Simulation summary

We ran r²SCAN on Ta$_4$N$_3$ (#139) and found that its unit cell volume is 164.6 Å³ and its number of formula units Z is 2. When L12 CuPd$_3$ is calculated with r²SCAN, the volume of the conventional unit cell (4 atoms) is 56.54 Å³. When ScGdNaKS$_4$ (#11) is calculated with r²SCAN, the unit cell volume (Z = 2) is 370.1 Å³ and the volume per atom is 23.13 Å³. When β-Ga2O3 (C2/m) is calculated with PBEsol, the conventional cell volume is 211.2 Å³ and the number of formula units Z is 4. We ran PET-MAD-S 1.6 (machine-learned potential) on Al$_3$Pt$_2$Ru (#123) and found that its volume of the unit cell is 83.80 Å³, its number of formula units Z is 1 and its volume per atom is 13.97 Å³. We ran LDA on WTa$_3$C$_4$ (#15) and found that its unit cell volume (32 atoms) is 337.4 Å³. We ran HSE06 on InHgCsF$_6$ (#149) and found that its unit-cell volume is 197.0 Å³ and its number of atoms in the cell is 9. We ran r2SCAN+D3(BJ) on Zr2NbReS8 (Imm2) and found that its conventional cell volume (Z = 2) is 486.2 Å³.